First-principles data

| Formula | Space group | Method | Theoretical energy gap [eV] |
|---|---|---|---|
| Na₃In₂CrO₆ | C2/m, No. 12 | hybrid DFT (HSE06) | 3.8 |